When VSiP (P4/nmm) is calculated with PBEsol+DMFT, the Sommerfeld coefficient γ is 1.893 mJ/(mol K²). When BaSrNi₄Zn₆ (Amm2) is calculated with PBEsol+DMFT, the Sommerfeld coefficient γ is 15.77 mJ/(mol K²). When the (100) surface of ScNiCu (Cmcm) (5.9 Å film) is calculated with PBEsol+DMFT, the Sommerfeld coefficient γ is 4.212 mJ/(mol K²). When FeTi₂Si₂ (P4/mbm) is calculated with PBEsol+DMFT, the Sommerfeld coefficient γ is 18.675 mJ/(mol K²). When Co₄In₃Ge (Pmmm) is calculated with PBEsol+DMFT, the Sommerfeld coefficient γ is 51.392 mJ/(mol K²). We ran PBEsol+DMFT on CoRuNi₂ (Pmm2) (P4mm ordering) and found that its Sommerfeld coefficient γ is 25.632 mJ/(mol K²). When MgScNi (P4/mmm) is calculated with PBEsol+DMFT, the Sommerfeld coefficient γ is 5.778 mJ/(mol K²). When infinite-layer YNiO2 (P4/mmm) is calculated with PBEsol+DMFT, the Sommerfeld coefficient γ is 23.648 mJ/(mol K²). We ran PBEsol+DMFT on SrCo₂Al₃ (P6/mmm) and found that its Sommerfeld coefficient γ is 15.732 mJ/(mol K²). We ran PBEsol+DMFT on La2RuP (Amm2) and found that its Sommerfeld coefficient γ is 6.644 mJ/(mol K²). We ran PBEsol+DMFT on Co₃AuSn₂(101̄0) surface (P3̄m1) (d_slab = 11.2 Å) and found that its Sommerfeld coefficient γ is 43.026 mJ/(mol K²). When V₂Pd(100) surface (P4/nmm) (d_slab = 4.4 Å) is calculated with PBEsol+DMFT, the Sommerfeld coefficient γ is 8.349 mJ/(mol K²). When Ti₆CuTeSe (P6̄) is calculated with PBEsol+DMFT, the Sommerfeld coefficient γ is 15.003 mJ/(mol K²). We ran PBEsol+DMFT on Sc₆RuTe₂ (P6̄2m) (-2.25% [11̄00] uniaxial strain) and found that its Sommerfeld coefficient γ is 24.777 mJ/(mol K²). When ScRhGa (Pnma) (in the unit cell of ScRhSi) is calculated with PBEsol+DMFT, the Sommerfeld coefficient γ is 4.797 mJ/(mol K²). When Sc3Ru2Tl (P4/mmm) is calculated with PBEsol+DMFT, the Sommerfeld coefficient γ is 7.632 mJ/(mol K²).